crystal, symmetry, theory, least direct gap by G0W0 from HSE06 [eV], excess of the least direct gap over the band gap by G0W0 from HSE06 [eV]
Na₄CdO₃, P1̄, G0W0@HSE06, 3.91, 0.00